First-principles data

Crystal & Symmetry & Method & Unit cell volume (12 atoms) [Å³] \\
\hline
orthorhombic LaIrPt & Imma & r2SCAN meta-GGA & 232.9 \\